First-principles data

HSE06 run on silicon carbide, interstitial copper (Cu_i) diffusion, 3C, q=+1 (remark: this method missed its lab check) finished: migration energy Em for 3D transport = 1.69 eV
HSE06 run on tetragonal strontium titanate (I4/mcm, no. 140), interstitial zirconium (Zr_i) diffusion, tetragonal, q=+4 finished: migration barrier for 3D percolation = 2.93 eV
RPA+ on HSE06's orbitals run on GaAs, Mg migration by the vacancy mechanism, zinc-blende, on Ga's site, paired with a vacancy of Ga, charge -4 (remark: The guest and the vacancy have formal charges of one sign, so they may repel, and be kept together only by the definition; In r2SCAN a form with the empty site further from the guest, or the host further rearranged, lies up to 0.2 eV below the lowest compact form; The r2SCAN search in 216 sites also met a path whose top is at only about 1.8 eV; this method missed its lab check) finished: migration energy Em for 3D transport = 2.10 eV
CCSD(T) embedded in RPA+ run on boron nitride, interstitial hydrogen (H_i) diffusion, zinc-blende, q=-1 (remark: this method missed its lab check) finished: migration energy Em for 3D transport = 1.42 eV
r2SCAN+rVV10 on a learned potential's paths run on tetragonal ordered Ga0.5Al0.5Sb (P-4m2, no. 115), vacancy-mediated aluminum self-diffusion, ion charge: 3, path: the easiest finished: migration energy ΔEm = 1.71 eV
HSE06 run on zinc telluride, interstitial fluorine (F_i) diffusion, zinc-blende, q=-1 (remark: this method missed its lab check) finished: migration energy Em for 3D transport = 0.89 eV
RPA+ on r2SCAN's orbitals run on HfSiO4, Na migration by the interstitial mechanism, zircon-type, charge +1 (remark: this method missed its lab check) finished: migration barrier along [0 0 1] = 0.18 eV
r2SCAN run on Cu2O (Pn-3m), Al migration by the interstitial mechanism, cuprite, charge +3 (remark: r2SCAN's barrier changed by +0.39 eV from the smaller supercell to the larger, so it may not be converged in the cell's size; The lowest form's or the saddle's largest moves, in the smaller cell and then in HSE06, add up to over 0.8 Å, so HSE06's value is less sure) finished: migration barrier for 3D percolation = 0.96 eV
RPA+ on r2SCAN's orbitals run on GaN, Hf migration by the vacancy mechanism, wurtzite, on Ga's site, paired with a vacancy of Ga, charge -2 (remark: this method missed its lab check) finished: activation energy for migration in the (0 0 1) plane = 2.57 eV
HSE06 run on cubic germanium (Fd-3m, no. 227), interstitial arsenic (As_i) diffusion, diamond-cubic, q=0, unpaired electrons: 1 finished: migration barrier for 3D percolation = 0.12 eV
HSE06 run on BAs (F-43m), In migration by the interstitial mechanism, zinc-blende, charge +1 (remark: In r2SCAN another form that isn't compact lies up to 0.4 eV below the one that the barrier counts from) finished: energy barrier for migration in at least the [1 0 0] direction = 2.49 eV